r2SCAN+rVV10 gives Ba3FeUS6 in R-3c, rhombohedral (absolute temperature 600 K) a grain-interior phonon thermal conductivity parallel to a at 100 nm grain size of 0.64 W m-1 K-1, a single-grain lattice thermal conductivity κl (b axis, 100 nm grain) of 0.64 W m-1 K-1 and an intragrain lattice thermal conductivity along c for a grain size of 100 nm of 0.89 W m-1 K-1. r2SCAN predicts that InTa7O19 in P-6c2, hexagonal (absolute temperature 300 K) has a grain-interior phonon thermal conductivity parallel to a at 100 nm grain size of 1.3 W m-1 K-1, a single-grain lattice thermal conductivity κl (b axis, 100 nm grain) of 1.3 W m-1 K-1 and an intragrain lattice thermal conductivity along c for a grain size of 100 nm of 1.8 W m-1 K-1. r2SCAN+rVV10 gives CsScGeS3 in P21/m, monoclinic (absolute temperature 600 K) a grain-interior phonon thermal conductivity parallel to a at 100 nm grain size of 0.47 W m-1 K-1, a single-grain lattice thermal conductivity κl (b axis, 100 nm grain) of 1.4 W m-1 K-1 and an intragrain lattice thermal conductivity along c for a grain size of 100 nm of 0.54 W m-1 K-1. r2SCAN gives LaGaTeO6 in P-31c, trigonal (absolute temperature 300 K) a grain-interior phonon thermal conductivity parallel to a at 100 nm grain size of 5.4 W m-1 K-1, a single-grain lattice thermal conductivity κl (b axis, 100 nm grain) of 5.4 W m-1 K-1 and an intragrain lattice thermal conductivity along c for a grain size of 100 nm of 4.1 W m-1 K-1.